In0.625Al0.375As0.75P0.25/InP heterostructure on InP(001) | HSE06 + spin-orbit coupling | CBM of InP relative to In0.625Al0.375As0.75P0.25 -0.159 eV | VBM of In0.625Al0.375As0.75P0.25 relative to InP 0.175 eV | calculated energy gap of In0.625Al0.375As0.75P0.25 1.369 eV | calculated energy gap of InP 1.384 eV
Ni2Fe3Sn(PO4)6 in R3, (10-14) surface, ending in 2 O over Fe2O2 | r2SCAN | E_vac − EF 7.33 eV